Computed values

| crystal | space group | functional | K/G | longitudinal wave speed cL [km/s] | shear-wave speed cs [km/s] | Debye-averaged speed of sound [km/s] | ΘD [K] | lower limit of lattice thermal conductivity [W/m·K] |
|---|---|---|---|---|---|---|---|---|
| SrAs₄ | P4₁2₁2, #92 | r2SCAN+rVV10 | 3.17 | 3.33 | 1.57 | 1.77 | 170 | 0.38 |